DFT (r2SCAN) predicts that Ni1 Pd2 Zn1 (space group P4/mmm, tetragonal) has a net magnetic moment of 0.3 μB/atom. DFT (r2SCAN) gives La1 Sc1 Zr1 (space group P-6m2, hexagonal) a net magnetic moment of 0.0 μB/atom. DFT (r2SCAN) predicts that Li1 Pr1 Pt1 Sn1 (space group P63mc, hexagonal) (remark: 4f moments left out) has a net magnetic moment of 0.0 μB/atom. DFT (r2SCAN) gives LiW2BO8 (space group Pnn2) a net magnetic moment of 0.0 μB/atom. r2SCAN+rVV10 gives scheelite-type lithium lutetium fluoride a net magnetic moment of 0.0 μB/atom. r2SCAN+U gives Cr1 Fe1 Li2 O4 (space group P2/m, monoclinic) a net magnetic moment of 0.0 μB/atom. DFT (r2SCAN) gives BaPd3 (space group R-3m) (remark: the magnetic order is undecided) a net magnetic moment of 0.1 μB/atom. DFT-PBE predicts that Ni2In3 (space group P-3m1) has a net magnetic moment of 0.0 μB/atom. r2SCAN+rVV10 predicts that SiBO3F (space group P21) has a net magnetic moment of 0.0 μB/atom. r2SCAN+U predicts that Na2FeRuO4 (space group P2/m) (remark: the magnetic order is undecided) has a net magnetic moment of 0.0 μB/atom. DFT (r2SCAN) predicts that K1 O3 Ru1 (space group Fd-3m, cubic) has a net magnetic moment of 0.0 μB/atom. DFT (r2SCAN) predicts that ThFeSbN (space group P4/nmm) has a net magnetic moment of 0.0 μB/atom.